Q: What does r2SCAN give for hexagonal CoHf₆Sb₂ [P6̄2m, #189]?
A: The energy above hull is 0.0 meV/atom, the cohesive energy is 5.84 eV/atom, the states at Fermi level is 0.54 per eV per atom, the unenhanced Sommerfeld coefficient is 11.43 mJ/(mol K²), the density is 12.42 g/cm³ and the formation energy with spin-orbit coupling is -0.515 eV/atom.

Q: What does r2SCAN give for orthorhombic ZnCu₄Ti₂ [Immm, #71]?
A: The energy above hull is 81 meV/atom, the cohesive energy is 3.86 eV/atom, the states at Fermi level is 0.56 per eV per atom, the unenhanced Sommerfeld coefficient is 9.17 mJ/(mol K²) and the density is 7.49 g/cm³.